Calculated properties

Na2AlScTe4 (P2/m)
functional: HSE06 hybrid DFT
unit cell volume (8 atoms): 225.3 Å³

TlCaI3 (Cmcm)
functional: HSEsol
volume of the unit cell (Z = 4): 770.0 Å³